Computed values

At the r²SCAN level, PtGd2SrO5 (P4/mbm, #127) shows a magnetic moment of 0.00 μB per formula unit.
According to r2SCAN+U, cobalt borate phosphate (Co3(BO3)(PO4)) (Cm, #8) has a magnetic moment of 0.00 μB per formula unit.